Simulation summary

Within DFT-HSE06, CaZnO2 (P4/mmm) is found to have a conventional cell volume of 49.43 Å³ and a number of formula units Z of 1.